Calculated properties

Formula; Space group; System; Method; Remark; Result
α-Al2O3; R-3c; Ga on Al's site next to Zn on Al's site; HSE; some electrons of Ga_Al–Zn_Al(-3) may be the host's own; "metastable transition level above valence band (-2/-3) 7.51 eV; metastable transition level below conduction band (-2/-3) 0.60 eV"
CGaScTi2; P4/mmm; -; r²SCAN; metallic, and in good metals electrons carry most of the heat; "bulk over shear modulus 1.33; longitudinal sound speed 7.67 km/s; transverse sound speed 4.70 km/s; mean sound speed 5.19 km/s; Debye temperature 622 K; minimum lattice thermal conductivity 1.5 W/(m K)"
Br6Li2Ru; P-31m; -; r2SCAN+rVV10; -; "electron density of states mass 7.0 m_e; effective density of conduction states at 300 K 4.6e+20 per cm³; distance to the next conduction band of its spin 0.01 eV; hole mass 2.5 m_e; hole density of states mass 2.3 m_e; effective density of valence states at 300 K 8.7e+19 per cm³"
YGaF6; Fm-3m; -; PET-MAD-S 1.6 (machine-learned potential); -; volume 16.7 Å³ per atom